Within GGA-PBE, Cu1 Ge1 Mg1 (P4/nmm) is found to have a unit cell volume of 101.0 Å³ and a number of formula units Z of 2.